Simulation summary

We ran DFT (PBEsol) on trigonal tellurium (Te) (No. 152) and found that its minimum optical phonon frequency ω_min at the Γ point (imaginary modes negative) is 81.52 1/cm, its mean linear expansion coefficient α at room temperature is 14.04 ppm/K, its basal-plane linear expansion coefficient α⊥ at room temperature is 19.10 ppm/K, its overall Grueneisen parameter (T = 300 K) is 1.090, its Cp(300 K) is 24.86 J/(mol K) and its S at 298.15 K is 48.81 J/(mol K). When Te (P3121) is measured, the linear thermal expansion coefficient is 16.75 10⁻⁶/K (hexagonal, 293 K), the linear thermal expansion coefficient is 27 10⁻⁶/K (in the basal plane, 293 to 333 K), the Grüneisen parameter is 0.83 (trigonal, 298 K), the heat capacity is 25.6 J/(mol K) (hexagonal, 298 K) and the standard entropy is 11.88 cal/(mol K) (hexagonal). When tetragonal RbTlMgF4 (No. 107) is calculated with r2SCAN meta-GGA, the constant-volume heat capacity at 50 K is 51.8 J/(mol K), the constant-volume heat capacity at 100 K is 96.6 J/(mol K), the constant-volume heat capacity at 200 K is 140.7 J/(mol K), the constant-volume heat capacity at 298 K is 156.8 J/(mol K), the constant-volume heat capacity at 600 K is 170.1 J/(mol K) and the constant-volume heat capacity at 1000 K is 172.9 J/(mol K). We ran r2SCAN+U on triclinic MnCrO3 (No. 2) and found that its constant-volume heat capacity at 50 K is 5.5 J/(mol K), its constant-volume heat capacity at 100 K is 26.5 J/(mol K), its constant-volume heat capacity at 200 K is 68.0 J/(mol K), its constant-volume heat capacity at 298 K is 91.5 J/(mol K), its constant-volume heat capacity at 600 K is 114.5 J/(mol K) and its constant-volume heat capacity at 1000 K is 121.0 J/(mol K). We ran r2SCAN meta-GGA on orthorhombic BaNi5P2 (No. 71) and found that its E_above_hull is 116 meV atom⁻¹, its E_coh per atom is 4.51 eV per atom, its N(EF) is 0.70 per eV per atom, its bare electronic specific heat coefficient γ is 13.20 mJ/(mol K²) and its density is 7.00 g/cm³. We ran r2SCAN meta-GGA on tetragonal YGaSn2 (No. 123) and found that its E_above_hull is 80 meV atom⁻¹, its E_coh per atom is 3.82 eV per atom, its N(EF) is 0.35 per eV per atom, its bare electronic specific heat coefficient γ is 3.28 mJ/(mol K²), its density is 6.92 g/cm³ and its formation energy per atom including spin-orbit coupling is -0.450 eV per atom. We ran r2SCAN meta-GGA on CaPtAl4Ge2 (R-3m) and found that its E_above_hull is 0.0 meV atom⁻¹, its E_coh per atom is 4.41 eV per atom, its N(EF) is 0.30 per eV per atom, its bare electronic specific heat coefficient γ is 5.60 mJ/(mol K²), its density is 5.11 g/cm³ and its formation energy per atom including spin-orbit coupling is -0.675 eV per atom. When Y5Ge3 (P63/mcm) is calculated with r2SCAN meta-GGA, the constant-volume heat capacity at 50 K is 72.0 J/(mol K), the constant-volume heat capacity at 100 K is 145.6 J/(mol K), the constant-volume heat capacity at 200 K is 183.2 J/(mol K), the constant-volume heat capacity at 298 K is 192.0 J/(mol K), the constant-volume heat capacity at 600 K is 197.6 J/(mol K) and the constant-volume heat capacity at 1000 K is 199.2 J/(mol K). When trigonal TiHfS2Se2 (No. 164) (6 GPa) is calculated with PBEsol+DMFT, the electronic heat capacity coefficient is 1.950 mJ/(mol K²). When tetragonal Hf2FePdCu2Al2 (No. 115) is calculated with r2SCAN meta-GGA, the E_above_hull is 58 meV atom⁻¹, the E_coh per atom is 5.00 eV per atom, the N(EF) is 0.49 per eV per atom, the bare electronic specific heat coefficient γ is 9.20 mJ/(mol K²), the density is 9.68 g/cm³ and the formation energy per atom including spin-orbit coupling is -0.446 eV per atom. We ran r2SCAN meta-GGA on monoclinic Ba2SrIr3O12 (No. 8) and found that its E_above_hull is 34 meV atom⁻¹, its E_coh per atom is 5.02 eV per atom, its N(EF) is 0.35 per eV per atom, its bare electronic specific heat coefficient γ is 14.8 mJ/(mol K²), its density is 7.54 g/cm³ and its formation energy per atom including spin-orbit coupling is -1.638 eV per atom. We ran PET-OMAD-S (machine-learned potential) on alpha-elemental boron (B) (No. 166) (2.5 GPa) and found that its minimum optical phonon frequency ω_min at the Γ point (imaginary modes negative) is 516.0 1/cm, its mean linear expansion coefficient α at room temperature is 2.773 ppm/K, its basal-plane linear expansion coefficient α⊥ at room temperature is 1.384 ppm/K, its linear thermal expansion coefficient parallel to the c axis at room temperature is 5.549 ppm/K, its overall Grueneisen parameter (T = 300 K) is 0.660 and its Cp(300 K) is 10.89 J/(mol K). Experimentally, B (phase not stated) at ambient pressure has a linear thermal expansion coefficient of 5 10⁻⁶/K (296 K, boron fibre, density 2.4 g/cm3), a linear thermal expansion coefficient of 4.8 10⁻⁶/K (polycrystal, 298 to 573 K) and a heat capacity of 11.4 J/(mol K) (273 to 373 K, mean over 0-100 C). Experimentally, B (β, R-3m) at ambient pressure has a linear thermal expansion coefficient of 5 10⁻⁶/K (273 to 373 K). Experimentally, B (β, rhombohedral, R-3m) at ambient pressure has a Grüneisen parameter of 1 (high-temperature value, thermal expansion). When orthorhombic MgHg2Se3 (No. 44) is calculated with PBEsol, harmonic, the PBEsol first phonon gap edge ratio (upper/lower, 1 if gapless) is 1.47, the PBEsol zero-point energy is 23.9 meV atom⁻¹ and the vibrational entropy at 298 K (PBEsol) is 271.8 J/(mol K). When Ca2NiRh (R3m) is calculated with r2SCAN+rVV10, the E_above_hull is 85 meV atom⁻¹, the E_coh per atom is 3.99 eV per atom, the N(EF) is 0.95 per eV per atom, the bare electronic specific heat coefficient γ is 8.96 mJ/(mol K²) and the density is 3.80 g/cm³. When the hexagonal Mg3RhAl3Si2(10-10) surface (No. 189) (film thickness 5.8 Å) is calculated with PBEsol+DMFT, the electronic heat capacity coefficient is 11.718 mJ/(mol K²). We ran r2SCAN meta-GGA on trigonal Fe3Co4Ge2 (No. 164) and found that its E_above_hull is 33 meV atom⁻¹, its E_coh per atom is 4.68 eV per atom, its N(EF) is 0.53 per eV per atom, its bare electronic specific heat coefficient γ is 11.16 mJ/(mol K²) and its density is 8.72 g/cm³. We ran r2SCAN meta-GGA on hexagonal ThPdAl (No. 189) and found that its E_above_hull is 0.0 meV atom⁻¹, its E_coh per atom is 5.37 eV per atom, its N(EF) is 0.45 per eV per atom, its bare electronic specific heat coefficient γ is 3.15 mJ/(mol K²), its density is 9.46 g/cm³ and its formation energy per atom including spin-orbit coupling is -0.839 eV per atom.